DFT results

Compound & Method & Hole transport effective mass m*$_{σ}$ from HSE06 bands [m0] \\
\hline
defect chalcopyrite ZnGa$_{2}$Te$_{4}$ & a thermal average over PBEsol's bands (fitted to HSE06's, with spin-orbit coupling) & 0.549 \\